According to PBEsol+DMFT at 600 K with a fixed double counting, trigonal Cr$_2$Al [P-3m1] (double counting: fixed, kelvin: 600) has a share of the density of states projected onto magnetic ions at the poorer gap edge in dynamical mean-field theory (0 if there is no gap or a wide band sets it) of 0.00 %.

According to PBEsol+DMFT at 600 K with a fixed double counting, Co2ZnB [P-6m2] (double counting: fixed, bands: pbesol, kelvin: 600) has a share of the density of states projected onto magnetic ions at the poorer gap edge in dynamical mean-field theory (0 if there is no gap or a wide band sets it) of 0.00 %.

According to r2SCAN+DMFT at 600 K with a fixed double counting, orthorhombic GdNi$_2$Ga [Pmma] (double counting: fixed, bands: r2scan, kelvin: 600) has a share of the density of states projected onto magnetic ions at the poorer gap edge in dynamical mean-field theory (0 if there is no gap or a wide band sets it) of 0.00 %.

At the PBEsol+DMFT at 600 K with a fixed double counting level, hexagonal iron telluride [P6$_3$/mmc] (double counting: fixed, bands: pbesol, kelvin: 600) shows a share of the density of states projected onto magnetic ions at the poorer gap edge in dynamical mean-field theory (0 if there is no gap or a wide band sets it) of 0.00 % and a mean persistent Fe moment (DMFT) of 2.34 μB.

At the r2SCAN+DMFT at 600 K with a fixed double counting level, Hf3V8Cr [P-4m2] (double counting: fixed, bands: r2scan, kelvin: 600) shows a share of the density of states projected onto magnetic ions at the poorer gap edge in dynamical mean-field theory (0 if there is no gap or a wide band sets it) of 0.00 %.

At the PBEsol+DMFT at 600 K level, triclinic Li$_3$MnNb$_4$O$_{12}$ [P1] shows a share of the density of states projected onto magnetic ions at the poorer gap edge in dynamical mean-field theory (0 if there is no gap or a wide band sets it) of 0.00 %.

At the PBEsol+DMFT at 600 K with a fixed double counting level, hexagonal ZrMnSi [P-62m] (double counting: fixed, bands: pbesol, kelvin: 600) shows a share of the density of states projected onto magnetic ions at the poorer gap edge in dynamical mean-field theory (0 if there is no gap or a wide band sets it) of 0.00 %.

According to PBEsol+DMFT at 600 K with a fixed double counting, Cr4InGeC2 [P63/mmc] (double counting: fixed, bands: pbesol, kelvin: 600) has a share of the density of states projected onto magnetic ions at the poorer gap edge in dynamical mean-field theory (0 if there is no gap or a wide band sets it) of 0.00 %.